First-principles data

HSE06 hybrid DFT gives Pt2TiO6 in Cmmm a magnetic moment of 0.00 μB per formula unit.
r²SCAN+U gives CrSO4 in Cmcm a net moment of 0.00 μB/formula unit.
HSE06 hybrid DFT gives NiAl2O4 in Imma a magnetic moment per formula unit of 0.00 μB.
r²SCAN+rVV10 gives SnGe3Te4 in R3m a total spin moment of 0.00 μB/formula unit.
r²SCAN+rVV10 gives CrTeO6 in P2_1 a net moment of 0.00 μB per formula unit.
r2SCAN meta-GGA gives Ti3Cr3GaGe2 in P-62m a magnetic moment of 4.69 μB per formula unit.
r2SCAN meta-GGA gives Cr11Si5 in Pm-3m (remark: doubtful; another spin order may be lower) a magnetic moment of 10.00 μB/formula unit.
r2SCAN meta-GGA predicts that BaZn2O3 in Immm has a net magnetic moment per formula unit of 0.00 μB.
r2SCAN meta-GGA predicts that ScW7 in Im-3m has a magnetic moment per formula unit of 0.00 μB.
r2SCAN meta-GGA predicts that PdSi31B16P16 in C2 has a net magnetic moment of 0.00 μB per formula unit.
rev-vdW-DF2 gives AlTa4Te4 in Pbam a magnetic moment per formula unit of 0.00 μB.
GAM predicts that Co4Pt3 in Imm2 (remark: another spin order may be lower) has a net magnetic moment per formula unit of 8.76 μB.